Computed values

According to HSEsol, orthorhombic CdN<sub>2</sub>Si (Pna2<sub>1</sub>) has a total magnetization of 0.00 μB per formula unit. At the r2SCAN+rVV10 level, orthorhombic Se<sub>4</sub>SiSn<sub>3</sub> (Pmc2<sub>1</sub>) shows a total magnetic moment per formula unit of 0.00 μB. At the LDA (VWN) level, hexagonal HfNi<sub>7</sub> (P-6m2) (remark: another spin order may be lower) shows a net magnetic moment of 0.64 μB per formula unit. At the LDA level, monoclinic Cl<sub>6</sub>NiRu (C2) shows a net moment per formula unit of 0.03 μB. According to vdW-DF3-opt2, galena (PbS) has a total spin moment per formula unit of 0.00 μB. At the rSCAN level, hexagonal C<sub>4</sub>SiTa<sub>6</sub>V (P-6m2) (remark: another spin order may be lower) shows a total magnetic moment per formula unit of 2.34 μ_B. At the WC level, Bi2VAlO6 (P4/mmm) (remark: another spin order may be lower) shows a total spin moment per formula unit of 1.73 μB. According to r2SCAN, Sr2CaAlWN5 (P-1) has a total spin moment per formula unit of 0.00 μB.